Computed values

optB88-vdW gives ordered ZrSe₀.₅S₀.₅ in C2/c a calculated E_gap of 0.0 eV.
r2SCAN gives Ti₂SbS in R3m a modulus of the sulfur nuclear quadrupole coupling e²Qq/h of 1.43 MHz and a S NQR frequency ν_NQR (highest line) of 0.714 MHz.
r2SCAN predicts that Sr₂NiIr₃Sb₄ in P-4m2 has a modulus of the nickel nuclear quadrupole coupling e²Qq/h of 1.55 MHz and a Ni NQR frequency ν_NQR (highest line) of 0.777 MHz.
r2SCAN predicts that the Cd₂Zn₃Se₂Te₃(010) surface in Cm (thickness t = 6.4 Å) has a surface energy of 0.3 J/m^2.
r2SCAN predicts that tetragonal MnCuAs in P4/nmm has a ρ × λ (worst axis) of 253 ×10⁻¹⁶ Ω m².
LDA predicts that the L12 NdPt₃(210) surface has a vacuum work function of 4.2 eV.
r²SCAN+rVV10 gives Ta (110) (Im-3m) covered by Y₂SiO₅ (20-1) (C2/c) (remark: this method missed its lab check) an out-of-plane static ε_r of the film of 11.0.
r²SCAN+rVV10 predicts that TaSe₃ in P2₁/m (calculated at 600 K) has a phonon frequency below which 50% of the heat is carried for a grain size of 100 nm of 51 cm^-1 and a phonon frequency below which 90% of the heat is carried for a grain size of 100 nm of 150 cm^-1.
r2SCAN gives Cs3MnO3 in P-1 a formation energy of -1.7 eV/atom.
r2SCAN gives Na2HfO3 in C2/m a B_0 of 95 GPa.
r2SCAN gives InGaTe in P3m1 a calculated E_gap of 0.0 eV.
r²SCAN+rVV10 gives Pm-3m FeNi3(100) on P4/mbm KAlF4(001) (remark: this method failed a lab check: work of separation) a work of separation (WoS) of 0.201 J/m^2.
r²SCAN+U predicts that K₃Cu₂NiF₉ in P-3m1 has a Fermi-level spin polarization of -100 %.
r2SCAN gives Sc₂ZrSn in P4/mmm a G of 41.9 GPa, a modulus of elasticity of 106 GPa, a negative ratio of transverse to axial strain of 0.27, a D_calc of 5.47 g cm⁻³, a K of 77.8 GPa and a universal anisotropy index A^U of 1.5.
r²SCAN+rVV10 with HSE06 band edges predicts that InSb (111)A (F-43m) with a SrCaSn (100) (Pnma) overlayer has a conduction band discontinuity ΔE_c (positive if higher in SrCaSn) of 0.45 eV.
r2SCAN gives ordered TiGe₀.₂₅Si₀.₇₅ in P2₁/m an α_V/3 at 100 K of 3.6 ppm/K, an α_V/3 at 200 K of 7.2 ppm/K, an α_V/3 at room temperature of 8.6 ppm/K, an α_V/3 at 400 K of 9.2 ppm/K, an α_V/3 at 500 K of 9.5 ppm/K and an α_V/3 at 700 K of 9.8 ppm/K.
r2SCAN gives CrP2 on 6H-SiC(0001) an interface energy E_int of 1.86 J/m^2.
r2SCAN gives a neutral Zn monovacancy in Ru₉Zn₇Sb₈ in Fm-3m (4b site (0.5, 0.5, 0.5), under Zn-rich conditions) a formation energy of the unrelaxed defect of 1.61 eV and a change in net magnetic moment of 0.0 Bohr magnetons.
r2SCAN gives PbYCuSe₂S in Cmcm an electric field gradient V_zz at Pb of -8.53 ×10²¹ V/m², a (V_xx − V_yy)/V_zz at the Pb site of 0.02, an electric field gradient V_zz at Y of -2.03 ×10²¹ V/m², a (V_xx − V_yy)/V_zz at the Y site of 0.35, an electric field gradient V_zz at Cu of 0.25 ×10²¹ V/m² and a (V_xx − V_yy)/V_zz at the Cu site of 0.82.
HSE06+BSE predicts that Ba₂ZrTiO₆ in Cmcm (2/2 superlattice) has an electron–hole binding energy of the lowest direct excitonic state of 0.654 eV and a refractive index n at 589 nm with electron-hole interaction of 2.348.
HSE06 predicts that the complex formed by a F-on-O substitution and a P-on-Si substitution in ZrSiO₄ in I4₁/amd has a metastable (-3/-2) level relative to the valence band maximum of 6.35 eV and a metastable (-3/-2) level's depth below the conduction band minimum of 0.11 eV.
r2SCAN predicts that Sc₆O₅N in C2/m has a perceptual lightness L* of 94, an a* value of -1, a CIELAB yellow-blue coordinate b* of 8 and a CIE 1976 a,b chroma of 8.
r2SCAN gives TaMnFeSi in F-43m an electron density-of-states effective mass of 0.66 m_e, an effective density of states in the conduction band at room temperature of 1.4e+19 cm⁻³, a CB1–CB2 separation of 0.42 eV, a hole effective mass m_h* of 0.84 m_e, a hole density-of-states effective mass of 1.7 m_e and an effective DOS N_v (T = 300 K) of 5.5e+19 cm⁻³.
r²SCAN with HSE06 band edges gives a Nb-on-Si substitution in Mg₂Si₂AsP₃ in C2 a (0/+1) level relative to the valence band maximum of 0.96 eV, a (0/+1) level's depth below the conduction band minimum of 0.97 eV, a (-1/0) level relative to the valence band maximum of 1.88 eV and a (-1/0) level's depth below the conduction band minimum of 0.05 eV.